DFT results

According to r²SCAN, quasi-harmonic to first order, LuNaO4Si (Pnma, #62) has a r2SCAN-calculated average linear thermal expansivity at room temperature of 8.0 ppm/K, a mean linear CTE (300–1000 K, r2SCAN) of 9.3 ppm/K, a r2SCAN Grüneisen parameter γ at room temperature of 1.10 and a thermal pressure coefficient αK_T at room temperature calculated with r²SCAN of 2.59 MPa/K.

At the r²SCAN, quasi-harmonic to first order level, BMgPd6Sn (F-43m, #216) shows a r2SCAN-calculated average linear thermal expansivity at room temperature of 14.0 ppm/K, a mean linear CTE (300–1000 K, r2SCAN) of 14.7 ppm/K, a r2SCAN Grüneisen parameter γ at room temperature of 2.53 and a thermal pressure coefficient αK_T at room temperature calculated with r²SCAN of 6.50 MPa/K.

According to r²SCAN, quasi-harmonic to first order, LaP12Ru4 (Im-3, #204) has a r2SCAN-calculated average linear thermal expansivity at room temperature of 6.7 ppm/K, a mean linear CTE (300–1000 K, r2SCAN) of 7.6 ppm/K, a r2SCAN Grüneisen parameter γ at room temperature of 1.50 and a thermal pressure coefficient αK_T at room temperature calculated with r²SCAN of 3.39 MPa/K.

According to r²SCAN, quasi-harmonic to first order, B2ReSc (Pnma, #62) has a r2SCAN-calculated average linear thermal expansivity at room temperature of 5.6 ppm/K, a mean linear CTE (300–1000 K, r2SCAN) of 6.8 ppm/K, a r2SCAN Grüneisen parameter γ at room temperature of 1.44 and a thermal pressure coefficient αK_T at room temperature calculated with r²SCAN of 3.83 MPa/K.